Simulation summary

At the HSE level, the (011) face of Na2NiCrF7 (Imma) (top layer F (out of 3 F), then F, from the bulk band edges) shows a valence band maximum below the vacuum level of 8.9 eV.

According to r²SCAN, the (010) face of BaB4O7 (barium tetraborate) (Pmn21) has a valence band maximum below the vacuum level of 6.1 eV.

At the r²SCAN level, the (001) face of ordered Cd0.5Zn0.5S (I-42d) (top layer Cd (out of CdZn), then 2 S, from the bulk band edges) shows a valence band maximum below the vacuum level of 5.6 eV.

According to PBEsol+D3(BJ), a nanosheet of GaAlSe3 (C2/m) (2-layer slab) has a valence band maximum below the vacuum level of 6.0 eV.